Simulation summary

| Crystal | Method | Remark | Vibrational contribution to the entropy at 300 K [k_B per atom] | ZPE [meV per atom] |
|---|---|---|---|---|
| Co-Fe-B-Ta metallic glass (29 at.% Fe, 20 at.% B and 5 at.% Ta, balance Co) | DFT (r2SCAN) | a learned potential made the glass | 3.08 | 47.5 |
| a-Si23.9B6La5.3O64.8 | r2SCAN+rVV10 | a learned potential made the glass | 1.90 | 101 |
| amorphous Ge50Ga20S30 | r2SCAN+rVV10 | a learned potential made the glass | 3.90 | 35.6 |
| a-Ba19.1Hf10.3Ta8.8O61.8 | r2SCAN+rVV10 | a learned potential made the glass | 3.12 | 57.4 |
| a-Sn19.1Zn10.9Zr4.1In3.4O62.5 | r2SCAN+rVV10 | a learned potential made the glass | 2.51 | 65.1 |
| a-Si20.3Mg19.5O60.2 | r2SCAN+rVV10 | a learned potential made the glass | 1.78 | 91.8 |
| a-Si28.2Y6.2O65.6 | r2SCAN+rVV10 | a learned potential made the glass | 1.85 | 97.6 |
| amorphous Si85Y15 oxide | r2SCAN+rVV10 | a learned potential made the glass | 1.80 | 99.0 |
| a-C:H (86 at.% C and 14 at.% H, ρ = 2.165 g/cm³) | r2SCAN+rVV10 | a learned potential made the glass | 0.646 | 186 |
| a-SiC:H (10 at.% Si, 75 at.% C and 15 at.% H, ρ = 2.399 g/cm³) | r2SCAN+rVV10 | a learned potential made the glass | 0.741 | 173 |
| amorphous Si39Sb19Se31Te11 | r2SCAN+rVV10 | a learned potential made the glass | 4.23 | 37.2 |
| a-C:H (91 at.% C and 9 at.% H, ρ = 2.276 g/cm³) | r2SCAN+rVV10 | a learned potential made the glass | 0.646 | 177 |
| FeSiB metallic glass (atomic ratio Fe:Si:B = 68:16:16) | DFT (r2SCAN) | a learned potential made the glass | 2.90 | 50.3 |
| amorphous C38H33Si29 at 2.379 g/cm³ | r2SCAN+rVV10 | a learned potential made the glass | 0.936 | 169 |
| a-Si–Y–O–N (22.7 at.% Si, 14.5 at.% Y, 54 at.% O and 8.8 at.% N) | r2SCAN+rVV10 | a learned potential made the glass | 1.94 | 89.4 |
| a-Bi5.3Nb5Te23O66.6 | r2SCAN+rVV10 | a learned potential made the glass | 2.95 | 61.0 |
| a-SiTe (atomic ratio Si:Te = 49:51) | r2SCAN+rVV10 | a learned potential made the glass | 4.31 | 37.8 |
| a-Zr–Hf–O–N (23.1 at.% Zr, 14.2 at.% Hf, 38.9 at.% O and 23.8 at.% N) | r2SCAN+rVV10 | a learned potential made the glass | 2.37 | 67.7 |
| a-Al21La12Si5.8O61.2 | r2SCAN+rVV10 | a learned potential made the glass | 2.13 | 81.2 |
| a-SiN:H (72 at.% Si, 5 at.% N and 23 at.% H, ρ = 2.150 g/cm³) | r2SCAN+rVV10 | a learned potential made the glass | 2.00 | 98.4 |
| a-La30.8Ti7.7O61.5 | r2SCAN+rVV10 | a learned potential made the glass | 2.99 | 53.9 |
| a-Ta20.6Bi5.2Si4.9O69.2 | r2SCAN+rVV10 | a learned potential made the glass | 2.48 | 73.7 |
| amorphous Ta50Ti40Bi10 oxide | r2SCAN+rVV10 | a learned potential made the glass | 2.38 | 71.2 |
| a-Bi24.6Nb7.2Ti4.3O63.8 | r2SCAN+rVV10 | a learned potential made the glass | 3.12 | 57.2 |
| a-Zr17Ta11.2Y3.9O67.9 | r2SCAN+rVV10 | a learned potential made the glass | 2.36 | 69.1 |
| amorphous Hf75Ti25 oxide | r2SCAN+rVV10 | a learned potential made the glass | 2.35 | 69.5 |
| a-Ti21.2Nb8.5Ta1.9O68.4 | r2SCAN+rVV10 | a learned potential made the glass | 2.16 | 73.7 |
| a-Hf–Al–O–N (28.6 at.% Hf, 10.6 at.% Al, 36.5 at.% O and 24.3 at.% N) | r2SCAN+rVV10 | a learned potential made the glass | 2.29 | 73.3 |
| amorphous Sb5S48Te47 | r2SCAN+rVV10 | a learned potential made the glass | 5.06 | 27.7 |
| FeHfB metallic glass (atomic ratio Fe:Hf:B = 57:18:25) | DFT (r2SCAN) | a learned potential made the glass | 3.18 | 48.1 |
| amorphous Co45Fe29B21Ta5 | DFT (r2SCAN) | a learned potential made the glass | 3.04 | 48.6 |
| a-Hf31.4La2.4O66.3 | r2SCAN+rVV10 | a learned potential made the glass | 2.50 | 66.3 |